Compound; Symmetry; System; Method; Onset of empty surface states below the bulk CB edge [eV]; Average surface stress (f_xx + f_yy)/2 (positive in tension) [N/m]
(10-1)-oriented CaLa2PtO6 surface; P21/c, No. 14; top layer O, then O, O and La; r2SCAN; 1.79; 0.8
(001)-oriented PdH2S4O14 surface; P21/c, No. 14; top layer O, then O and O; r²SCAN+rVV10; 0.50; 0.5
(102)-oriented Cu2C3N3H5I2 surface; P-1, No. 2; top layer H, then CN; r²SCAN+rVV10; 0.71; 0.0
(100)-oriented melilite-type Sr2MnSi2O7 surface; -; top layer O, then Sr; r²SCAN+U; 0.45; 0.8
Sr4FeSbO8; Cmmm; (110) surface, ending in half a plane of Fe over Sr; r²SCAN+U; 1.36; -0.2
(010)-oriented Sc2ZrMoO8 surface; Cmmm, No. 65; top layer 2 O, then Sc2ZrMoO4; r2SCAN; 0.12; 0.9
(001)-oriented tetragonal Ruddlesden-Popper Sr3Hf2O7 surface; -; top layer O, then Sr; r2SCAN; 0.45; 1.6
(10-10)-oriented Ba3(BO3)P surface; P63/mmc, No. 194; top layer 2 O, then Ba2B; r2SCAN; 0.76; 0.5
(110)-oriented Al3O3N surface; Pnma, No. 62; top layer a half-occupied layer of Al, then Al2O3N and Al; r2SCAN; 0.91; 3.7